Interstitial H in P2O5 in Fdd2 (in the growth that favours it most) was studied in r2SCAN with HSE06 band edges, where its defect formation energy at the valence band maximum (q = +1) equals -2.75 eV, its defect formation energy at the valence band maximum (q = 0) equals 2.61 eV and its defect formation energy at the valence band maximum (q = -1) equals 6.44 eV.

Within QSGW, GaAlPAs in Pmm2 (+0.75% biaxial strain in the (100) plane) is found to have a calculated VBM–CBM gap of 2.09 eV.